Calculated properties

Task: estimate the MACE-MPA-0 (machine-learned potential) result for Ru4Ni5 (#139).
Answer: minimum optical phonon frequency ω_min at the Γ point (imaginary modes negative) 117.0 cm-1

Q: What does GGA-PBEsol give for GaAl2BP4 (R3m) (+2.4% biaxial strain in the (0001) plane)?
A: The minimum optical phonon frequency ω_min at the Γ point (imaginary modes negative) is 74.75 cm-1.

Q: What does r²SCAN give for LaRu2P2 (#139)?
A: The minimum optical phonon frequency ω_min at the Γ point (imaginary modes negative) is 88.47 cm-1.

Task: estimate the PET-MAD-S 1.6 (machine-learned potential) result for NbW2Mo4 (#12).
Answer: minimum optical phonon frequency ω_min at the Γ point (imaginary modes negative) 93.82 cm-1

Q: What does HSE06 give for LaAlSe2 (#4)?
A: The minimum optical phonon frequency ω_min at the Γ point (imaginary modes negative) is 78.04 cm-1.

Q: What does MACE-MPA-0 (machine-learned potential) give for Ta3TiMo2 (#123)?
A: The minimum optical phonon frequency ω_min at the Γ point (imaginary modes negative) is 67.61 cm-1.

Q: What does r²SCAN give for Sc5Co4Ni (#123) (+2.4% uniaxial strain along [100])?
A: The minimum optical phonon frequency ω_min at the Γ point (imaginary modes negative) is 63.65 cm-1.

Task: estimate the HSE06 result for CaRh2TlPb (#107) (at 5 GPa).
Answer: minimum optical phonon frequency ω_min at the Γ point (imaginary modes negative) 53.75 cm-1